{"formula": "CoIr2Ni3GeSi5", "sg": "Pmm2", "xc": "rMS-RPBEl", "remark": "another spin order may be lower", "total spin moment per formula unit [μB]": 0.58}